Simulation summary

* NiP (space group Pbca): r2SCAN elastic constant (C44) 68.3 GPa, elastic constant (C55) 114 GPa, elastic constant (C66) 57.1 GPa
* rhombohedral PdBaF6 (space group R-3): r2SCAN (remark: elastically unstable) elastic constant (C15) 11.3 GPa
* Sr8AgZn2 (space group C2/m): r2SCAN elastic constant (C46) 2.0 GPa
* orthorhombic SnCuPd2 (space group Pmma): r2SCAN elastic constant (C44) 44.6 GPa, elastic constant (C55) 44.9 GPa, elastic constant (C66) 59.0 GPa
* monoclinic CrWLa2C3 (space group Cm): r2SCAN elastic constant (C46) -4.6 GPa
* ZnF2 (space group Pa-3): r2SCAN elastic constant (C11) 192 GPa, elastic constant (C12) 102 GPa, elastic constant (C44) 51.3 GPa
* monoclinic ordered PtTe1.5S0.5 (space group C2/m): r2SCAN+rVV10 elastic constant (C11) 38.2 GPa, elastic constant (C12) 26.3 GPa, elastic constant (C13) 32.9 GPa, elastic constant (C22) 121 GPa, elastic constant (C23) 29.6 GPa, elastic constant (C33) 51.5 GPa
* TiW4 (space group C2/m): r2SCAN elastic constant (C44) 118 GPa, elastic constant (C55) 119 GPa, elastic constant (C66) 116 GPa, elastic constant (C25) -14.4 GPa, elastic constant (C35) 7.2 GPa
* monoclinic Sn2InBi3Se8 (space group C2/m): r2SCAN+rVV10 elastic constant (C46) 1.9 GPa
* monoclinic Pd2Ba6As (space group C2/m): r2SCAN+rVV10 elastic constant (C11) 17.3 GPa, elastic constant (C12) 8.0 GPa, elastic constant (C13) 9.9 GPa, elastic constant (C22) 29.1 GPa, elastic constant (C23) 6.8 GPa, elastic constant (C33) 23.0 GPa
* C18H14N4O2 (space group P-1): r2SCAN+rVV10 elastic constant (C44) 6.3 GPa, elastic constant (C55) 7.9 GPa, elastic constant (C66) 10.6 GPa, elastic constant (C14) -2.5 GPa, elastic constant (C15) -0.3 GPa, elastic constant (C16) 5.6 GPa
* monoclinic TaS3 (space group P21/m): r2SCAN+rVV10 elastic constant (C46) 14.5 GPa
* tetragonal Sn4In3MgBa2 (space group P-4m2): r2SCAN elastic constant (C11) 54.3 GPa, elastic constant (C12) 43.4 GPa, elastic constant (C13) 27.3 GPa, elastic constant (C33) 62.6 GPa, elastic constant (C44) 20.4 GPa, elastic constant (C66) 9.5 GPa
* triclinic PdNF (space group P-1): r2SCAN+rVV10 elastic constant (C11) 48.5 GPa, elastic constant (C12) 62.1 GPa, elastic constant (C13) 33.5 GPa, elastic constant (C22) 123 GPa, elastic constant (C23) 55.8 GPa, elastic constant (C33) 122 GPa
* La4CO3 (space group Cmmm): r2SCAN elastic constant (C44) 57.5 GPa, elastic constant (C55) 80.2 GPa, elastic constant (C66) 52.1 GPa
* monoclinic Ga2InSr2 (space group C2/m): r2SCAN elastic constant (C44) 35.0 GPa, elastic constant (C55) 27.7 GPa, elastic constant (C66) 29.0 GPa, elastic constant (C15) -4.2 GPa, elastic constant (C25) 5.2 GPa, elastic constant (C35) -0.7 GPa
* orthorhombic TiLaO3: r2SCAN+U elastic constant (C44) 92.1 GPa, elastic constant (C55) 79.0 GPa, elastic constant (C66) 70.9 GPa
* tetragonal GaSr4P4 (space group P42/nmc): r2SCAN+rVV10 elastic constant (C11) 83.7 GPa, elastic constant (C12) 45.8 GPa, elastic constant (C13) 29.1 GPa, elastic constant (C33) 90.4 GPa, elastic constant (C44) 23.9 GPa, elastic constant (C66) 39.6 GPa
* tetragonal Cs3P7 (space group P41): r2SCAN+rVV10 elastic constant (C11) 21.5 GPa, elastic constant (C12) 9.4 GPa, elastic constant (C13) 8.9 GPa, elastic constant (C33) 29.8 GPa, elastic constant (C44) 4.7 GPa, elastic constant (C66) 5.0 GPa
* BaYCoMnO5 (space group Cm): r2SCAN+U elastic constant (C46) -0.5 GPa
* orthorhombic Ga2AgMg5 (space group Pbam): r2SCAN elastic constant (C44) 26.9 GPa, elastic constant (C55) 25.1 GPa, elastic constant (C66) 7.4 GPa
* monoclinic Ga2IrCa2 (space group C2/m): r2SCAN elastic constant (C44) 36.1 GPa, elastic constant (C55) 24.5 GPa, elastic constant (C66) 34.2 GPa, elastic constant (C15) -6.5 GPa, elastic constant (C25) 6.1 GPa, elastic constant (C35) -3.9 GPa
* trigonal InAg2YO4 (space group P-3m1): r2SCAN elastic constant (C11) 175 GPa, elastic constant (C12) 69.7 GPa, elastic constant (C13) 82.7 GPa, elastic constant (C33) 289 GPa, elastic constant (C44) 9.5 GPa, elastic constant (C14) -1.2 GPa
* CrSbS2 (space group R-3m): r2SCAN elastic constant (C11) 120 GPa, elastic constant (C12) 52.0 GPa, elastic constant (C13) 35.7 GPa, elastic constant (C33) 225 GPa, elastic constant (C44) 9.7 GPa, elastic constant (C14) 1.6 GPa
* tetragonal CuNi (space group P4/nmm): r2SCAN elastic constant (C11) 322 GPa, elastic constant (C12) 87.4 GPa, elastic constant (C13) 159 GPa, elastic constant (C33) 241 GPa, elastic constant (C44) 111 GPa, elastic constant (C66) 47.3 GPa
* Ti8MnGe2 (space group Immm): r2SCAN elastic constant (C44) 45.8 GPa, elastic constant (C55) 75.9 GPa, elastic constant (C66) 66.1 GPa
* tetragonal ZrMg5Y4 (space group P4/mmm): r2SCAN elastic constant (C11) 61.4 GPa, elastic constant (C12) 38.8 GPa, elastic constant (C13) 41.2 GPa, elastic constant (C33) 64.5 GPa, elastic constant (C44) 48.9 GPa, elastic constant (C66) 48.9 GPa
* orthorhombic AgErSe2 (space group P212121): r2SCAN elastic constant (C11) 83.1 GPa, elastic constant (C12) 39.4 GPa, elastic constant (C13) 45.5 GPa, elastic constant (C22) 84.7 GPa, elastic constant (C23) 49.6 GPa, elastic constant (C33) 102 GPa
* monoclinic AuNa3K2O4 (space group C2/m): r2SCAN elastic constant (C44) 16.2 GPa, elastic constant (C55) 35.7 GPa, elastic constant (C66) 6.4 GPa, elastic constant (C15) -12.3 GPa, elastic constant (C25) -2.4 GPa, elastic constant (C35) 15.2 GPa
* cubic ZrCu3Te4 (space group P-43m): r2SCAN+rVV10 elastic constant (C11) 60.1 GPa, elastic constant (C12) 24.6 GPa, elastic constant (C44) 16.3 GPa
* YCd2 (space group P6/mmm): r2SCAN elastic constant (C11) 135 GPa, elastic constant (C12) 39.9 GPa, elastic constant (C13) 37.2 GPa, elastic constant (C33) 79.6 GPa, elastic constant (C44) 32.2 GPa
* cubic AuSrBaP (space group F-43m): r2SCAN+rVV10 and r2SCAN elastic constant (C11) 98.7 GPa, elastic constant (C12) 21.6 GPa, elastic constant (C44) 19.8 GPa